DFT results

r2SCAN+rVV10 with HSE06 band edges predicts that Cmc21 Bi2GeO5(100) on Cmcm Ta3N5(110) has a VBO (Bi2GeO5 − Ta3N5) of -1.61 eV.
hybrid DFT (HSE06) gives Ag2S3 in Fdd2 a calculated smallest direct band-gap energy Eg,dir of 1.99 eV.
r2SCAN+U predicts that the (10-2) surface plane of NiZnAgF6 in C2/c (top layer F, then 2 F, F, AgZnNi and 2 F) has a γ_surf of 0.6 J m-2.
r2SCAN+rVV10 with HSE06 band edges gives InGaAs2(112) (P-4m2) [zincblende (110)] on lanthanum yttrium oxide (001) (Pnma), fit 4 a VBO (InGaAs2 − LaYO3) of 2.32 eV and a CBO (InGaAs2 − LaYO3) of -3.48 eV.
DFT (r2SCAN) gives GaZnIr2Sc4 in R-3m an electric field gradient Vzz at Zn of -0.09 ×10²¹ V/m², a ηQ(Zn) of 0.00, a Zn NQCC (absolute value) of 0.261 MHz, a maximum zinc nuclear quadrupole resonance (NQR) frequency of 0.078 MHz, an electric field gradient Vzz at Ga of 0.09 ×10²¹ V/m² and a ηQ(Ga) of 0.00.
hybrid DFT (HSE06) predicts that KRbTiF4Cl2 in Cm has a maximum phonon frequency at Γ (simulation cell) of 600.0 1/cm and an E_mix (ref. Rb2TiF4Cl2 and K2TiF4Cl2, both C2/m) of 2.248 meV/atom.
DFT (r2SCAN) gives La2Rh3IrSb4 in P-4m2 a modulus of rigidity of 38.2 GPa, a Young modulus of 104 GPa, a transverse contraction ratio of 0.36, a ρ_calc of 9.65 g cm⁻³, an inverse volume compressibility of 124 GPa and a Ranganathan–Ostoja-Starzewski anisotropy index of 0.28.
hybrid DFT (HSE06) predicts that NpSc3Na4S8 in R-3m has a calculated band-gap energy of 1.4 eV.
DFT (r2SCAN) gives Sc4GeTe4 in C2/m a bulk modulus B of 48 GPa.
DFT (r2SCAN) gives Ga3CuCa2 in Cm an elastic constant C11 of 99.2 GPa, an elastic constant C12 of 39.0 GPa, an elastic constant C13 of 27.2 GPa, an elastic constant C22 of 123 GPa, an elastic constant C23 of 39.6 GPa and an elastic constant C33 of 108 GPa.
DFT (r2SCAN) predicts that Ta2Gd2O7Cl2 in C2/m has an average on-site plus induced spin moment μs per Gd of 7 Bohr magnetons.
PET-OMAD-S (machine-learned potential) gives Sn2Sr in Pnma an average volume per atom of 31 A^3/atom.
DFT (r2SCAN) predicts that ZnNa2Si2O6 in Fdd2 has a highest longitudinal-optic (LO) polar mode frequency of 1093 1/cm.
DFT (r2SCAN) predicts that GaIrNiTi in I-4m2 has a lightness (L*) of 79, a CIELAB red-green coordinate a* of -4, a CIE b* of 2 and a chroma (C*ab) of 4.
r2SCAN with spin–orbit coupling predicts that MnZn2CuSe4 in I-42m has an orbital moment of Cu for c-axis magnetisation of 0.010 Bohr magnetons and a local orbital moment on Cu for spin quantisation along the a axis of 0.015 Bohr magnetons.
r2SCAN with HSE06 band edges predicts that a titanium contact to indium arsenide (001) (remark: this method failed a lab check: a barrier's change between two contacts on one III–V crystal; this method failed a lab check: a barrier's change between two nitrides or other such compounds on Si or Ge) has a Schottky barrier to the conduction band of -0.424 eV and a Schottky barrier to the valence band of 0.674 eV.